Calculated properties

HSE06, with r2SCAN's spin-orbit correction predicts that W7MoSe16 in P-6m2 has a calculated energy gap of the photodiode's absorbing layer of 1.41 eV.